DFT results

| Crystal | Space group | Theory | Calculated bandgap [eV] |
|---|---|---|---|
| LuBiSe3 | R3m | DFT-HSE06 | 1.4 |
| CaLa2ZrO6 | P2_1/c | r2SCANh | 5.8 |
| ZrSnS4 | P3m1 | r2SCAN+D3(BJ) | 1.3 |
| cubic sodium monosulfide | - | GW (G₀W₀@PBEsol) | 4.1 |